DFT results

| Crystal | Space group | Functional | Density of states at the Fermi energy including spin-orbit interaction [per eV per atom] |
|---|---|---|---|
| Ti2Pd9Te | P4/mmm | r²SCAN | 0.51 |